{"compound": "AuNiCa3", "space_group": "C2/m", "method": "r²SCAN", "states at the Fermi level per eV per atom of its element (Ca 3d)": 0.47, "states at the Fermi level per eV per atom of its element (Ni 3d)": 0.60, "states at the Fermi level per eV per atom of its element (Au 5d)": 0.028}
{"compound": "ScI3", "space_group": "P63/m", "system": "started as P63", "method": "HSE06+D3", "density [g/cm³]": 3.920, "mean distance to the nearest neighbour [Å]": 2.904, "lattice constant a [Å]": 10.48, "lattice constant c [Å]": 3.794, "shortest distance from Sc to another atom [Å]": 2.904, "experimental value": "ScI3 (R-3): density 4.65 g/cm³"}
{"compound": "α-Si3N4", "method": "r²SCAN", "mean phonon frequency (Si) [cm-1]": 539, "mean phonon frequency (N) [cm-1]": 690}
{"compound": "Ga5Eu3", "space_group": "Cmcm", "method": "r²SCAN", "unscreened plasma energy of free electrons [eV]": 1.77, "least unscreened plasma energy over polarisations [eV]": 1.19, "lowest plasmon [eV]": 12.77, "sunlight absorbed by an opaque piece [%]": 46, "daylight through a 10 nm film [%]": 19, "width of hyperbolic range [eV]": 0.00}